First-principles data

With HSE06, we obtain for a Ge–Mn defect pair (Ge<sub>Ga</sub>–Mn<sub>Ga</sub>) in alpha-gallium nitride (remark: shallow levels aren't counted) a max. stable charge state of 2 e and a lowest stable charge state of 0 e.
Calculations on a Mg–Mg defect pair (Mg<sub>Ti</sub>–Mg<sub>Ti</sub>) in rutile titanium dioxide [P4<sub>2</sub>/mnm, no. 136] with HSE06 (remark: sensitive to the host's soft mode; the host may rearrange around Mg_Ti–Mg_Ti(0); shallow levels aren't counted) yield a max. stable charge state of 0 e.
With HSE06, we obtain for a H–H defect pair (H<sub>i</sub>–H<sub>i</sub>) in zincblende boron nitride (remark: shallow levels aren't counted) a max. stable charge state of 2 e and a lowest stable charge state of 0 e.
With HSE06, we obtain for a Ca–Ca defect pair (Ca<sub>Y</sub>–Ca<sub>Y</sub>) in cubic yttrium oxide [Ia-3, no. 206] (remark: the host may rearrange around Ca_Y–Ca_Y(+1); shallow levels aren't counted) a max. stable charge state of 1 e.
With HSE06, we obtain for an oxygen divacancy (V<sub>O</sub>–V<sub>O</sub>) in monoclinic hafnium oxide [P2<sub>1</sub>/c, no. 14] (remark: shallow levels aren't counted) a max. stable charge state of 4 e and a lowest stable charge state of -3 e.
With HSE06, we obtain for an Al–Mg defect pair (Al<sub>Zr</sub>–Mg<sub>Hf</sub>) in HfZrO<sub>4</sub> (HZO) [Pc, no. 7] (atomically ordered alloy) (remark: the host may rearrange around Al_Zr–Mg_Hf(0); Al_Zr–Mg_Hf can rearrange into a lower defect; shallow levels aren't counted) a max. stable charge state of 0 e.